With r2SCAN+rVV10, we obtain for LiSb2Te (No. 123) a smallest principal plasma frequency ħω_p of 8.35 eV, a flat-surface absorptance averaged over the solar spectrum of 5 % and a −ε′/ε″ (300 nm) of 2.87.
Calculations on LiPtAl2 (Fm-3m) (wavelength: 800, thickness: 10) with DFT (PBEsol) yield a smallest principal plasma frequency ħω_p of 7.01 eV, a median-to-maximum ratio of the plasma frequencies along the three principal axes of 1, an energy width ΔE of the transparent range above the lowest plasmon resonance of 0.00 eV, a 800 nm reflectivity of 90 %, a −ε′/ε″ (800 nm) of 4.89 and a CIE L* of 53.
With DFT (PBEsol), we obtain for intermetallic Pt2Ga2Sn (No. 164) (wavelength: 633, thickness: 10) a smallest principal plasma frequency ħω_p of 6.09 eV, a median-to-maximum ratio of the plasma frequencies along the three principal axes of 1, a 633 nm reflectivity of 74 %, a −ε′/ε″ (633 nm) of 0.96, a CIE L* of 88 and an a* value of -3.
Calculations on intermetallic Mg3Ag12Cd3Al2 (No. 155) (wavelength: 633, thickness: 10) with DFT (PBEsol) yield a smallest principal plasma frequency ħω_p of 4.02 eV, a median-to-maximum ratio of the plasma frequencies along the three principal axes of 0.95, a 633 nm reflectivity of 78 %, a −ε′/ε″ (633 nm) of 1.15, a CIE L* of 91 and an a* value of -1.
Calculations on intermetallic MgPd2Al (No. 225) (wavelength: 633, thickness: 10) with DFT (PBEsol) yield a smallest principal plasma frequency ħω_p of 8.08 eV, a 633 nm reflectivity of 73 %, a −ε′/ε″ (633 nm) of 1.75, a CIE L* of 79, an a* value of 6 and a b* of 29.
Calculations on the lithium zinc germanide LiZnGe (No. 129) (wavelength: 633, thickness: 10) with DFT (PBEsol) yield a smallest principal plasma frequency ħω_p of 3.72 eV, an energy width ΔE of the transparent range above the lowest plasmon resonance of 0.00 eV, a 633 nm reflectivity of 60 %, a −ε′/ε″ (633 nm) of 0.20, a CIE L* of 68 and an a* value of 18.
Calculations on the calcium actinium telluride CaAc2Te7 (No. 65) with r2SCAN+rVV10 yield a smallest principal plasma frequency ħω_p of 0.45 eV, a flat-surface absorptance averaged over the solar spectrum of 46 %, a −ε′/ε″ (555 nm) of 0.68, a 555 nm reflectivity of 62 % and a reflectance difference between polarizations at 555 nm of 59 points.
With r2SCAN meta-GGA, we obtain for the sodium zirconium sulfide NaZrS2 (No. 166) a smallest principal plasma frequency ħω_p of 1.28 eV, a flat-surface absorptance averaged over the solar spectrum of 60 %, a −ε′/ε″ (633 nm) of 0.00, a 633 nm reflectivity of 7 %, a daylight transmittance at a film thickness of 10 nm of 91 % and a reflectance difference between polarizations at 633 nm of 17 points.
Calculations on the yttrium iridium phosphide YIrP (No. 109) (wavelength: 1240, thickness: 10) with r2SCAN meta-GGA yield a smallest principal plasma frequency ħω_p of 2.98 eV, a 1240 nm reflectivity of 61 %, a −ε′/ε″ (1240 nm) of 0.00, a CIE L* of 75, an a* value of -3 and a b* of 2.
With r2SCAN meta-GGA, we obtain for intermetallic KPd2Cd2 (No. 139) (wavelength: 633, thickness: 10) a smallest principal plasma frequency ħω_p of 4.74 eV, a 633 nm reflectivity of 60 %, a −ε′/ε″ (633 nm) of 0.63, a CIE L* of 80, an a* value of -2 and a b* of 10.
With r2SCAN meta-GGA, we obtain for ScRhGe2 (Pbam) (wavelength: 800, thickness: 10) a smallest principal plasma frequency ħω_p of 1.19 eV, a median-to-maximum ratio of the plasma frequencies along the three principal axes of 0.95, a CIE L* of 76, an a* value of 1, a b* of 3 and a C* (CIE L*C*h) of 3.
With DFT (PBE), we obtain for SrPd2Si2 (I4/mmm) (wavelength: 633, thickness: 10) a smallest principal plasma frequency ħω_p of 5.08 eV, a 633 nm reflectivity of 62 %, a −ε′/ε″ (633 nm) of 0.85, a CIE L* of 77, an a* value of 2 and a b* of 21.